First-principles data

| Formula | Space group | System | Method | Remark | Result |
|---|---|---|---|---|---|
| orthorhombic GeF2 | No. 19 | hole transport | HSE06 with spin–orbit coupling | - | Seebeck coefficient at 900 K (doping 1e+18 per cm³) 736 μV/K; Seebeck coefficient at 900 K (doping 1e+19 per cm³) 538 μV/K; Seebeck coefficient at 900 K (doping 1e+20 per cm³) 342 μV/K; Seebeck coefficient at 900 K (doping 1e+21 per cm³) 161 μV/K |
| monoclinic AgGa(SeO4)2 | No. 12 | mobile electrons | r2SCAN with spin–orbit coupling | - | Seebeck coefficient at 900 K (doping 1e+18 per cm³) -529 μV/K; Seebeck coefficient at 900 K (doping 1e+19 per cm³) -332 μV/K; Seebeck coefficient at 900 K (doping 1e+20 per cm³) -152 μV/K |
| tetragonal RbSr2Nb3O10 | No. 123 | hole transport | HSE06 with spin–orbit coupling | - | Seebeck coefficient at 900 K (doping 1e+18 per cm³) 831 μV/K; Seebeck coefficient at 900 K (doping 1e+19 per cm³) 633 μV/K; Seebeck coefficient at 900 K (doping 1e+20 per cm³) 434 μV/K; Seebeck coefficient at 900 K (doping 1e+21 per cm³) 233 μV/K |
| hexagonal Ca2NI | No. 194 | hole transport | HSE06 with spin–orbit coupling | - | Seebeck coefficient at 900 K (doping 1e+18 per cm³) 722 μV/K; Seebeck coefficient at 900 K (doping 1e+19 per cm³) 525 μV/K; Seebeck coefficient at 900 K (doping 1e+20 per cm³) 337 μV/K; Seebeck coefficient at 900 K (doping 1e+21 per cm³) 196 μV/K |
| CuScTiS4 | Imma | electrons | HSE06 with spin–orbit coupling | - | Seebeck coefficient at 900 K (doping 1e+18 per cm³) 43 μV/K; Seebeck coefficient at 900 K (doping 1e+19 per cm³) -143 μV/K; Seebeck coefficient at 900 K (doping 1e+20 per cm³) -208 μV/K; Seebeck coefficient at 900 K (doping 1e+21 per cm³) -106 μV/K |
| Dy2O2(SO4) | C2/c | holes | r2SCAN with spin–orbit coupling | - | Seebeck coefficient at 900 K (doping 1e+18 per cm³) 849 μV/K; Seebeck coefficient at 900 K (doping 1e+19 per cm³) 651 μV/K; Seebeck coefficient at 900 K (doping 1e+20 per cm³) 452 μV/K; Seebeck coefficient at 900 K (doping 1e+21 per cm³) 252 μV/K |
| cubic Ru2ZrSi | No. 225 | mobile electrons | HSE06 with spin–orbit coupling | - | Seebeck coefficient at 900 K (doping 1e+18 per cm³) -63 μV/K; Seebeck coefficient at 900 K (doping 1e+19 per cm³) -582 μV/K; Seebeck coefficient at 900 K (doping 1e+20 per cm³) -409 μV/K; Seebeck coefficient at 900 K (doping 1e+21 per cm³) -215 μV/K |
| monoclinic Cu2InGaTe2Se2 | No. 5 | mobile electrons | HSE06 with spin–orbit coupling | - | Seebeck coefficient at 900 K (doping 1e+18 per cm³) -364 μV/K; Seebeck coefficient at 900 K (doping 1e+19 per cm³) -192 μV/K; Seebeck coefficient at 900 K (doping 1e+20 per cm³) -109 μV/K |
| monoclinic C6H10CdCl4N2 | No. 14 | mobile electrons | r2SCAN with spin–orbit coupling | - | Seebeck coefficient at 900 K (doping 1e+18 per cm³) -656 μV/K; Seebeck coefficient at 900 K (doping 1e+19 per cm³) -458 μV/K; Seebeck coefficient at 900 K (doping 1e+20 per cm³) -262 μV/K; Seebeck coefficient at 900 K (doping 1e+21 per cm³) -85 μV/K |
| CaTaNbO6 | P-31c | holes | r2SCAN with spin–orbit coupling | - | Seebeck coefficient at 900 K (doping 1e+18 per cm³) 865 μV/K; Seebeck coefficient at 900 K (doping 1e+19 per cm³) 666 μV/K; Seebeck coefficient at 900 K (doping 1e+20 per cm³) 468 μV/K; Seebeck coefficient at 900 K (doping 1e+21 per cm³) 271 μV/K |
| Rb2TiBr6 | Fm-3m | holes | r2SCAN with spin–orbit coupling | - | Seebeck coefficient at 900 K (doping 1e+18 per cm³) 784 μV/K; Seebeck coefficient at 900 K (doping 1e+19 per cm³) 587 μV/K; Seebeck coefficient at 900 K (doping 1e+20 per cm³) 389 μV/K; Seebeck coefficient at 900 K (doping 1e+21 per cm³) 197 μV/K |
| monoclinic Ba2CaSnTe4 | No. 10 | mobile electrons | HSE06 with spin–orbit coupling | - | Seebeck coefficient at 900 K (doping 1e+18 per cm³) -646 μV/K; Seebeck coefficient at 900 K (doping 1e+19 per cm³) -449 μV/K; Seebeck coefficient at 900 K (doping 1e+20 per cm³) -257 μV/K; Seebeck coefficient at 900 K (doping 1e+21 per cm³) -101 μV/K |
| rhombohedral MgAl2S4 | No. 166 | mobile electrons | r2SCAN with spin–orbit coupling | - | Seebeck coefficient at 900 K (doping 1e+18 per cm³) -720 μV/K; Seebeck coefficient at 900 K (doping 1e+19 per cm³) -522 μV/K; Seebeck coefficient at 900 K (doping 1e+20 per cm³) -326 μV/K; Seebeck coefficient at 900 K (doping 1e+21 per cm³) -141 μV/K |
| orthorhombic SrPdP2O7 | No. 74 | mobile electrons | r2SCAN with spin–orbit coupling | The undoped crystal's own electrons and holes change the coefficient by 10 μV/K or more up to 10¹⁸ per cm³ at 600 K and up to 10²⁰ at 900 K, and the second set's often at heavier doping and lower temperature too. Those values, of which some even have their sign reversed, hang on the gap, and on giving electrons and holes the same relaxation time. r2SCAN usually makes a gap too narrow. HSE06 gives these bands a gap of 2.55 eV; The electrons are so heavy that they may hop rather than move in bands, which the calculation assumes | Seebeck coefficient at 900 K (doping 1e+18 per cm³) 491 μV/K; Seebeck coefficient at 900 K (doping 1e+19 per cm³) 81 μV/K; Seebeck coefficient at 900 K (doping 1e+20 per cm³) -353 μV/K; Seebeck coefficient at 900 K (doping 1e+21 per cm³) -166 μV/K |
| BaSc2F8 | C2/m | electrons | r2SCAN with spin–orbit coupling | The electrons are so heavy that they may hop rather than move in bands, which the calculation assumes | Seebeck coefficient at 900 K (doping 1e+18 per cm³) -850 μV/K; Seebeck coefficient at 900 K (doping 1e+19 per cm³) -651 μV/K; Seebeck coefficient at 900 K (doping 1e+20 per cm³) -453 μV/K; Seebeck coefficient at 900 K (doping 1e+21 per cm³) -254 μV/K |
| ScAgSn | P-62m | holes | r2SCAN with spin–orbit coupling | The undoped crystal's own electrons and holes change the coefficient by 10 μV/K or more up to 10²¹ per cm³ at 300 K, up to 10²¹ at 600 K and up to 10²¹ at 900 K, and the second set's often at heavier doping and lower temperature too. Those values, of which some even have their sign reversed, hang on the overlap, and on giving electrons and holes the same relaxation time. r2SCAN can close a real gap. HSE06 gives these bands no gap | Seebeck coefficient at 900 K (doping 1e+18 per cm³) 8 μV/K; Seebeck coefficient at 900 K (doping 1e+19 per cm³) 8 μV/K; Seebeck coefficient at 900 K (doping 1e+20 per cm³) 11 μV/K; Seebeck coefficient at 900 K (doping 1e+21 per cm³) 45 μV/K |